MnGa2Cl8 (C2/m) was studied in r2SCAN+U+rVV10, where its hole eff. mass (17° from [10−1]) equals 7.4 m0 and its b-axis hole effective mass equals 22 m0.
Within DFT (r2SCAN), Bi3 O16 V4 Y1 (C222, No. 21) is found to have a hole effective mass along a of 0.75 m0, a b-axis hole effective mass of 4.3 m0 and a hole mass parallel to the c-axis of 6.4 m0.
Within r2SCAN+rVV10, C8H13NO5S (Cmc21) is found to have a hole mass parallel to the c-axis of 1.8 m0 and a b-axis hole effective mass of 2.6 m0.
Within r2SCAN+rVV10, H1 I1 O4 Zn1 (Cc, No. 9) is found to have a hole eff. mass (5° from [101]) of 1.1 m0, a b-axis hole effective mass of 2.5 m0 and a hole eff. mass (2° from [10−1]) of 7.2 m0.
Na2CeNiF8 (P-1) was studied in r2SCAN+U, where its hole eff. mass (3° from [1−10]) equals 3.3 m0, its effective mass of holes at 4° to the c-axis equals 23 m0 and its hole eff. mass (24° from [110]) equals 32 m0.
H4 K2 O6 Te1 (C2/c, No. 15) was studied in r2SCAN+rVV10, where its hole eff. mass (7° from [10−1]) equals 40 m0.
Cd1 Te2 Zn1 (Cm, No. 8) was studied in r2SCAN+rVV10, where its b-axis hole effective mass equals 0.30 m0, its hole eff. mass (27° from ab-plane normal) equals 0.59 m0 and its effective mass of holes at 27° to the a-axis equals 1.1 m0.
CuSbTe2 (copper antimony ditelluride) (Pnma, No. 62) was studied in r2SCAN+rVV10, where its b-axis hole effective mass equals 0.76 m0, its hole mass parallel to the c-axis equals 1.0 m0 and its hole effective mass along a equals 1.2 m0.
Within r2SCAN+U+rVV10, KBaCrCl6 (P-31c) is found to have a hole effective mass in the ab plane of 20 m0 and a hole mass parallel to the c-axis of 8.3 m0.